Crystal	Space group	System	Method	Result
triclinic C16H9NO2S	P-1	-	r2SCAN+rVV10	minimum C–H interatomic distance 1.08 Å; minimum C–O interatomic distance 1.21 Å; minimum C–N interatomic distance 1.30 Å; first-neighbor distance r(C–C) 1.38 Å; minimum C–S interatomic distance 1.71 Å
TlBe2(BO3)F2	R32	(01-12) surface, ending in F over Be, from the bulk band edges	r2SCAN	surface electron affinity 1.6 eV
MoPt2	Immm	+2% biaxial strain in the (010) plane	SevenNet-l3i5 (machine-learned potential)	energy relative to the unstrained structure 7.762 meV per atom; mean in-plane stress σ∥ (positive = tensile) 3.793 GPa
BaErCuS3	Cmcm	at 300 K	r2SCAN	cutoff frequency for 50% of the phonon heat transport 58 cm^-1; cutoff frequency for 90% of the phonon heat transport 108 cm^-1